First-principles data

Q: What does PET-MAD-S 1.6 (machine-learned potential) give for rhombohedral magnesium oxide (space group R-3m)?
A: The cell volume (hexagonal axes) is 449.4 Å³ and the number of formula units Z is 24.

Q: What does DFT (r2SCAN) give for triclinic Na4HfO4 (space group P-1)?
A: The cell volume (Z = 2) is 269.8 Å³ and the volume per atom is 14.99 Å³.

Q: What does r²SCAN+D3(BJ) give for orthorhombic ordered Hf0.5Zr0.5N (space group Pmmn)?
A: The cell volume is 93.74 Å³ and the number of atoms in the cell is 8.

Task: estimate the rVV10 result for trigonal Ti2V3S4Se6 (space group P3m1).
Answer: cell volume 305.3 Å³, number of formula units Z 1 and volume per atom 20.35 Å³

Task: estimate the DFT (PBEsol) result for tetragonal GeSc2Te4 (space group I-4m2).
Answer: cell volume (Z = 2) 391.5 Å³ and volume per atom 27.97 Å³

Q: What does MACE-MPA-0 (machine-learned potential) give for tetragonal FeCo2In4 (space group I4/mmm)?
A: The cell volume (14 atoms) is 244.6 Å³ and the volume per atom is 17.47 Å³.

Task: estimate the r²SCAN+rVV10 result for monoclinic Na3Pm2BiTe6 (space group C2/m).
Answer: cell volume 778.3 Å³ and number of atoms in the cell 24

Task: estimate the HSEsol result for orthorhombic MgLa2 (space group Cmcm).
Answer: cell volume 397.4 Å³, number of atoms in the cell 12 and volume per atom 33.11 Å³

Q: What does DFT (PBEsol) give for trigonal NiAu2AgIn (space group P3m1)?
A: The cell volume is 89.37 Å³, the number of formula units Z is 1 and the volume per atom is 17.87 Å³.

Task: estimate the DFT (r2SCAN) result for BaCd2P2 (space group P-3m1).
Answer: cell volume 128.9 Å³ and number of formula units Z 1

Q: What does PET-MAD-S 1.6 (machine-learned potential) give for tetragonal CaY2SnC (space group P4/mmm)?
A: The cell volume is 118.5 Å³ and the number of formula units Z is 1.

Task: estimate the CHGNet 0.3.0 (machine-learned potential) result for 3C-SiC (space group F-43m).
Answer: cell volume 83.90 Å³ and number of formula units Z 4

Task: estimate the hybrid DFT (HSE06) result for rhombohedral K2SrZnBi2 (space group R-3m).
Answer: cell volume (hexagonal axes, Z = 3) 712.4 Å³ and volume per atom 39.58 Å³

Task: estimate the DFT (LDA) result for tetragonal barium iron tantalate (space group P4/mmm).
Answer: cell volume 126.2 Å³ and number of formula units Z 1

Q: What does SevenNet-l3i5 (machine-learned potential) give for trigonal Ga6P2AsSb3 (space group P3m1)?
A: The cell volume is 302.1 Å³ and the number of formula units Z is 1.

Q: What does DFT (r2SCAN) give for trigonal Sc3ZrC2S2 (space group P3m1)?
A: The cell volume is 123.0 Å³, the number of atoms in the cell is 8 and the volume per atom is 15.37 Å³.

Task: estimate the DFT (PBEsol) result for monoclinic MgZn2SbAs (space group C2/m).
Answer: cell volume 418.7 Å³, number of atoms in the cell 20 and volume per atom 20.94 Å³

Q: What does Stillinger-Weber (force field) give for tetragonal Cd2TeSe (space group P-4m2)?
A: The cell volume is 122.9 Å³ and the number of formula units Z is 1.

Task: estimate the DFT (r2SCAN) result for orthorhombic Y3Au4Zn2 (space group Amm2).
Answer: cell volume (Z = 2) 374.6 Å³ and volume per atom 20.81 Å³

Q: What does MACE-MPA-0 (machine-learned potential) give for K2BiNbO6 (space group Pmm2)?
A: The cell volume is 147.2 Å³, the number of formula units Z is 1 and the volume per atom is 14.72 Å³.

Task: estimate the DFT (r2SCAN) result for orthorhombic SrRhBi (space group Pnma).
Answer: cell volume 302.0 Å³ and number of atoms in the cell 12

Task: estimate the DFT (r2SCAN) result for YScSn (space group P4/nmm).
Answer: cell volume 159.0 Å³ and number of atoms in the cell 6

Task: estimate the DFT (r2SCAN) result for orthorhombic Ca2Ag4In3 (space group Cmce).
Answer: cell volume 826.2 Å³ and number of formula units Z 4

Task: estimate the r²SCAN+D3(BJ)-ATM result for KI2 (space group R-3m).
Answer: cell volume (hexagonal axes, 18 atoms) 963.9 Å³